## Pm-3m CuAu3(110) on I-42d CuGaSe2(110)
r2SCAN+rVV10 results
smallest cross-interface atomic separation: 2.31 angstrom
interface dipole potential: -0.09 eV

## Cu2AlBS4 (space group I-4)
a calculation of effective masses (r2SCAN on HSE06's structure, without spin-orbit coupling) results
VB1–VB2 splitting at the VBM: 0.18 eV

## SrGd₂O₄(001) on SnO₂(110)
r2SCAN+rVV10 with HSE06 band edges results
remark: 4f levels left out
VBO (SrGd₂O₄ relative to SnO₂): 1.79 eV
CBO (SrGd₂O₄ relative to SnO₂): 4.03 eV

## zinc blende Ge₀.₅Si₀.₅, Be(Ge)
r2SCAN with HSE06 band edges results
remark: further charges may be stable
charge-state transition level (0/-1) referenced to the VBM: 0.03 eV
charge-state transition level (0/-1) under the CBM: 1.07 eV
charge-state transition level (-1/-2) referenced to the VBM: 0.13 eV
charge-state transition level (-1/-2) under the CBM: 0.97 eV

## tetragonal Ca₂MnF₆ (space group P4₂/mnm)
r2SCAN+U shifted to the HSE06 gap results
n_∞: 1.44
high-frequency dielectric constant: 2.07
refractive index at a wavelength of 589 nm: 1.45
double refraction at long wavelengths: 0.024
birefringence Δn at 589 nm: 0.025
V_d: 87

## GaP, V(P)-S(P) pair
HSE06 results
remark: the host may rearrange around S_P–v_P(0); S_P–v_P can rearrange into a lower defect
metastable charge-state transition level (+1/0) referenced to the VBM: 0.67 eV
metastable charge-state transition level (+1/0) under the CBM: 1.57 eV

## monoclinic HfLi₂Ag₂Hg (space group Cm)
PET-MAD-S 1.6 (machine-learned potential) results
remark: doubtful: it relaxed to a cell whose proportions differ from the given one's by over 8%
Hill-averaged shear modulus G_H: 18.12 GPa
isotropic Young's modulus in the Voigt–Reuss–Hill (VRH) scheme: 48.94 GPa
highest phonon frequency at q = 0 for the cell used in the calculation: 342.4 cm⁻¹
Poisson's ratio (Voigt–Reuss–Hill average): 0.351
longitudinal acoustic velocity (polycrystalline average): 2.899 km/s
v_t (polycrystal): 1.390 km/s

## trigonal BaTa₂O₆ (space group P-31m), electrons in the conduction band
r2SCAN+SOC results
remark: The electrons are so heavy that they may hop rather than move in bands, which the calculation assumes
max. power factor/τ (T = 300 K): 19 ×10¹⁰ W/(m K² s)
max. power factor/τ (T = 600 K): 21 ×10¹⁰ W/(m K² s)
max. power factor/τ (T = 900 K): 21 ×10¹⁰ W/(m K² s)